First-principles data

MnGeTeO6 in P-31c | r2SCAN+U | mean on site force constant (Mn) 100 N/m | mean on site force constant (Ge) 441 N/m | mean on site force constant (Te) 775 N/m | mean on site force constant (O) 256 N/m
CoI3 in C2/m, sheet, 2 layers | rVV10 | cleavage energy 0.3 J/m2
Ca-La-Mg-Ag compound CaLaMg2Ag4 in R-3m | DFT (r2SCAN) | quadrupole coupling size (La) 17.9 MHz | highest NQR line (La) 3.84 MHz | field gradient Vzz (Mg) -0.06 ×10²¹ V/m² | field gradient's asymmetry (Mg) 0.00 | quadrupole coupling size (Mg) 0.303 MHz | highest NQR line (Mg) 0.091 MHz
MgCuInTe3 (magnesium copper indium telluride) in Cm | DFT (PBEsol) | hole mass (harmonic mean over directions) 0.198 m_e | shear modulus (Hill average) 16.51 GPa | Young's modulus (Hill average) 44.11 GPa | Poisson's ratio (Hill average) 0.336 | longitudinal speed of sound in a polycrystal 3.566 km/s | transverse speed of sound in a polycrystal 1.772 km/s